Crystal	Symmetry	Method	Result
TiHf3Sc3N8	R-3m	DFT-r2SCAN	electric field gradient V_zz at Sc -0.89 ×10²¹ V/m²; EFG asymmetry parameter η at the Sc site 0.04; size of the Sc NMR quadrupolar coupling C_Q 4.75 MHz; highest ν_NQR(Sc) 1.02 MHz; electric field gradient V_zz at Hf -8.24 ×10²¹ V/m²; EFG asymmetry parameter η at the Hf site 0.44
AuPdCaGe2	I-4m2	DFT-r2SCAN	electric field gradient V_zz at Ca -0.32 ×10²¹ V/m²; EFG asymmetry parameter η at the Ca site 0.00; size of the Ca NMR quadrupolar coupling C_Q 0.314 MHz; highest ν_NQR(Ca) 0.067 MHz; electric field gradient V_zz at Pd 1.71 ×10²¹ V/m²; EFG asymmetry parameter η at the Pd site 0.00
CePt3Si	P4mm	DFT-r2SCAN	electric field gradient V_zz at Si -1.75 ×10²¹ V/m²; EFG asymmetry parameter η at the Si site 0.00
PtCoLiS4	Imma	DFT-r2SCAN	electric field gradient V_zz at Li -0.051 ×10²¹ V/m²; EFG asymmetry parameter η at the Li site 0.86; size of the Li NMR quadrupolar coupling C_Q 0.050 MHz; highest ν_NQR(Li) 0.028 MHz; electric field gradient V_zz at Co -2.42 ×10²¹ V/m²; EFG asymmetry parameter η at the Co site 0.61
Ru2Ga2Cu3CaO12	Pn-3	r2SCAN+U	electric field gradient V_zz at Ca 0.00 ×10²¹ V/m²; electric field gradient V_zz at Cu -9.63 ×10²¹ V/m²; EFG asymmetry parameter η at the Cu site 0.19; size of the Cu NMR quadrupolar coupling C_Q 51.2 MHz; highest ν_NQR(Cu) 25.8 MHz; electric field gradient V_zz at Ga -0.51 ×10²¹ V/m²
Cd2SrK3Cl9	P-3m1	r2SCAN+rVV10	electric field gradient V_zz at Sr -4.12 ×10²¹ V/m²; EFG asymmetry parameter η at the Sr site 0.00; size of the Sr NMR quadrupolar coupling C_Q 30.4 MHz; highest ν_NQR(Sr) 5.07 MHz; electric field gradient V_zz at Cd 0.77 ×10²¹ V/m²; EFG asymmetry parameter η at the Cd site 0.00
Hf4C2SbS	P-6m2	DFT-r2SCAN	electric field gradient V_zz at C 0.27 ×10²¹ V/m²; EFG asymmetry parameter η at the C site 0.00; electric field gradient V_zz at Sb -14.7 ×10²¹ V/m²; EFG asymmetry parameter η at the Sb site 0.00; size of the Sb NMR quadrupolar coupling C_Q 193 MHz; highest ν_NQR(Sb) 58.0 MHz
In2Se5	C2/m	r2SCAN+rVV10	electric field gradient V_zz at In -10.9 ×10²¹ V/m²; EFG asymmetry parameter η at the In site 0.42; size of the In NMR quadrupolar coupling C_Q 203 MHz; highest ν_NQR(In) 33.3 MHz
LaCuMgSe3	P21/m	DFT-r2SCAN	electric field gradient V_zz at La 6.08 ×10²¹ V/m²; EFG asymmetry parameter η at the La site 0.90; size of the La NMR quadrupolar coupling C_Q 30.3 MHz; highest ν_NQR(La) 5.93 MHz; electric field gradient V_zz at Cu 1.16 ×10²¹ V/m²; EFG asymmetry parameter η at the Cu site 0.24
Cr4Mo5	I4/mmm	DFT-r2SCAN	electric field gradient V_zz at Cr -1.57 ×10²¹ V/m²; EFG asymmetry parameter η at the Cr site 0.96; size of the Cr NMR quadrupolar coupling C_Q 5.69 MHz; highest ν_NQR(Cr) 3.25 MHz
Al2Ir2CoMnV2	P-4m2	DFT-r2SCAN	electric field gradient V_zz at Al -0.41 ×10²¹ V/m²; EFG asymmetry parameter η at the Al site 0.72; size of the Al NMR quadrupolar coupling C_Q 1.46 MHz; highest ν_NQR(Al) 0.406 MHz
NpYCa2N4	P2/m	DFT-r2SCAN	electric field gradient V_zz at Y -8.10 ×10²¹ V/m²; EFG asymmetry parameter η at the Y site 0.58
Rh5RuTa6	Immm	DFT-r2SCAN	electric field gradient V_zz at Ru 0.40 ×10²¹ V/m²; EFG asymmetry parameter η at the Ru site 0.80; size of the Ru NMR quadrupolar coupling C_Q 4.40 MHz; highest ν_NQR(Ru) 1.20 MHz
SrCa2AsN	P4/mmm	DFT-r2SCAN	electric field gradient V_zz at N -0.64 ×10²¹ V/m²; EFG asymmetry parameter η at the N site 0.00; size of the N NMR quadrupolar coupling C_Q 0.316 MHz; highest ν_NQR(N) 0.237 MHz
FeSr3N3	P6_3/m	DFT-r2SCAN	electric field gradient V_zz at N -0.97 ×10²¹ V/m²; EFG asymmetry parameter η at the N site 0.92; size of the N NMR quadrupolar coupling C_Q 0.482 MHz; highest ν_NQR(N) 0.472 MHz
ZnPd2Hf3	P4mm	DFT-r2SCAN	electric field gradient V_zz at Zn 0.16 ×10²¹ V/m²; EFG asymmetry parameter η at the Zn site 0.00; size of the Zn NMR quadrupolar coupling C_Q 0.473 MHz; highest ν_NQR(Zn) 0.142 MHz
MgRuAs	Pnma	DFT-r2SCAN	electric field gradient V_zz at Mg -1.28 ×10²¹ V/m²; EFG asymmetry parameter η at the Mg site 0.10; size of the Mg NMR quadrupolar coupling C_Q 6.17 MHz; highest ν_NQR(Mg) 1.85 MHz; electric field gradient V_zz at Ru -2.70 ×10²¹ V/m²; EFG asymmetry parameter η at the Ru site 0.54
Na4CaSi2Te6	C2	r2SCAN+rVV10	electric field gradient V_zz at Ca -0.32 ×10²¹ V/m²; EFG asymmetry parameter η at the Ca site 0.09; size of the Ca NMR quadrupolar coupling C_Q 0.319 MHz; highest ν_NQR(Ca) 0.068 MHz; electric field gradient V_zz at Si -2.76 ×10²¹ V/m²; EFG asymmetry parameter η at the Si site 0.07
CoCa2SbO6	P2_1/m	r2SCAN+U	electric field gradient V_zz at Co 13.4 ×10²¹ V/m²; EFG asymmetry parameter η at the Co site 0.02; size of the Co NMR quadrupolar coupling C_Q 136 MHz; highest ν_NQR(Co) 29.1 MHz; electric field gradient V_zz at Sb 10.9 ×10²¹ V/m²; EFG asymmetry parameter η at the Sb site 0.22
PdGaF5	Immm	DFT-r2SCAN	electric field gradient V_zz at Ga -3.51 ×10²¹ V/m²; EFG asymmetry parameter η at the Ga site 0.36; size of the Ga NMR quadrupolar coupling C_Q 14.5 MHz; highest ν_NQR(Ga) 7.40 MHz
CdNa6Ge2	C2/m	DFT-r2SCAN	electric field gradient V_zz at Cd -24.2 ×10²¹ V/m²; EFG asymmetry parameter η at the Cd site 0.09; electric field gradient V_zz at Ge -4.09 ×10²¹ V/m²; EFG asymmetry parameter η at the Ge site 0.11; size of the Ge NMR quadrupolar coupling C_Q 19.4 MHz; highest ν_NQR(Ge) 3.22 MHz
Mn3Cu2O8	C2/m	r2SCAN+U	electric field gradient V_zz at Cu -18.8 ×10²¹ V/m²; EFG asymmetry parameter η at the Cu site 0.00; size of the Cu NMR quadrupolar coupling C_Q 99.8 MHz; highest ν_NQR(Cu) 49.9 MHz
BaMg4In	Cmcm	DFT-r2SCAN	electric field gradient V_zz at Ba 5.64 ×10²¹ V/m²; EFG asymmetry parameter η at the Ba site 0.59; size of the Ba NMR quadrupolar coupling C_Q 32.2 MHz; highest ν_NQR(Ba) 17.0 MHz; electric field gradient V_zz at In 3.46 ×10²¹ V/m²; EFG asymmetry parameter η at the In site 0.35
Zn2SrSi2	I4/mmm	DFT-r2SCAN	electric field gradient V_zz at Sr 2.51 ×10²¹ V/m²; EFG asymmetry parameter η at the Sr site 0.00; size of the Sr NMR quadrupolar coupling C_Q 18.5 MHz; highest ν_NQR(Sr) 3.09 MHz; electric field gradient V_zz at Zn -2.64 ×10²¹ V/m²; EFG asymmetry parameter η at the Zn site 0.00
BiPd3Se	Imma	DFT-r2SCAN	electric field gradient V_zz at Bi -47.6 ×10²¹ V/m²; EFG asymmetry parameter η at the Bi site 0.63; size of the Bi NMR quadrupolar coupling C_Q 486 MHz; highest ν_NQR(Bi) 78.3 MHz; electric field gradient V_zz at Se 8.07 ×10²¹ V/m²; EFG asymmetry parameter η at the Se site 0.60
Sr2LaInO	P4/mmm	r2SCAN+rVV10	electric field gradient V_zz at Sr -4.10 ×10²¹ V/m²; EFG asymmetry parameter η at the Sr site 0.45; size of the Sr NMR quadrupolar coupling C_Q 30.2 MHz; highest ν_NQR(Sr) 4.96 MHz; electric field gradient V_zz at La -7.03 ×10²¹ V/m²; EFG asymmetry parameter η at the La site 0.00
Zn2Ca2Sr5	Cmce	DFT-r2SCAN	electric field gradient V_zz at Ca 0.43 ×10²¹ V/m²; EFG asymmetry parameter η at the Ca site 0.93; size of the Ca NMR quadrupolar coupling C_Q 0.426 MHz; highest ν_NQR(Ca) 0.083 MHz; electric field gradient V_zz at Zn -1.19 ×10²¹ V/m²; EFG asymmetry parameter η at the Zn site 0.46
TiCu2Sb	P4/mmm	DFT-r2SCAN	electric field gradient V_zz at Cu -3.46 ×10²¹ V/m²; EFG asymmetry parameter η at the Cu site 0.33; size of the Cu NMR quadrupolar coupling C_Q 18.4 MHz; highest ν_NQR(Cu) 9.36 MHz; electric field gradient V_zz at Ti -3.13 ×10²¹ V/m²; EFG asymmetry parameter η at the Ti site 0.00
Ir2BaSi9	C2/c	DFT-r2SCAN	electric field gradient V_zz at Ba -0.40 ×10²¹ V/m²; size of the Ba NMR quadrupolar coupling C_Q 2.28 MHz; highest ν_NQR(Ba) 1.14 MHz
SnGeTe2	R-3m	r2SCAN+rVV10	electric field gradient V_zz at Sn -0.33 ×10²¹ V/m²; EFG asymmetry parameter η at the Sn site 0.00; electric field gradient V_zz at Ge 0.058 ×10²¹ V/m²; EFG asymmetry parameter η at the Ge site 0.00; size of the Ge NMR quadrupolar coupling C_Q 0.275 MHz; highest ν_NQR(Ge) 0.046 MHz
Ag2EuBa	Pmn2_1	DFT-r2SCAN	electric field gradient V_zz at Ba -6.18 ×10²¹ V/m²; EFG asymmetry parameter η at the Ba site 0.79; size of the Ba NMR quadrupolar coupling C_Q 35.3 MHz; highest ν_NQR(Ba) 19.4 MHz; electric field gradient V_zz at Eu 6.93 ×10²¹ V/m²; EFG asymmetry parameter η at the Eu site 0.50
AgPd2Sr2	Immm	DFT-r2SCAN	electric field gradient V_zz at Sr 4.44 ×10²¹ V/m²; EFG asymmetry parameter η at the Sr site 0.77; size of the Sr NMR quadrupolar coupling C_Q 32.7 MHz; highest ν_NQR(Sr) 5.18 MHz; electric field gradient V_zz at Pd 12.1 ×10²¹ V/m²; EFG asymmetry parameter η at the Pd site 0.72